Computed values

Compound & Symmetry & Theory & Interband contribution to ε2 at 3 eV & Interband contribution to ε2 at 5 eV \\
\hline
Nb2ScC2 & No. 15 & r2SCAN & 11 & 10 \\
Zn2PdNi & No. 123 & r2SCAN & 9.5 & 8.8 \\
Pt2CaSi2 & No. 139 & r2SCAN & 6.2 & 6.8 \\
ordered Zr0.5Ti0.5 & No. 51 & r2SCAN & 15 & 8.0 \\